First-principles data

Task: estimate the strained cells' stresses (r²SCAN+rVV10) result for AsTe2 in P21/c (temperature: 900, bands: hse06, carriers: electrons, doping: 19).
Answer: longitudinal modulus, as AMSET was given it 36 GPa

Q: What does strained cells' stresses (r²SCAN+rVV10) give for SnS in Pnma (temperature: 300, carriers: holes, doping: 19)?
A: The longitudinal modulus, as AMSET was given it is 62 GPa.

Task: estimate the strained cells' stresses (r²SCAN) result for Ga5Sb4P in I-4 (temperature: 900, bands: hse06, carriers: electrons, doping: 19).
Answer: longitudinal modulus, as AMSET was given it 110 GPa

Q: What does strained cells' stresses (r²SCAN+rVV10) give for Ga2Te3 in I-42d (temperature: 600, bands: hse06, carriers: holes, doping: 19)?
A: The longitudinal modulus, as AMSET was given it is 63 GPa.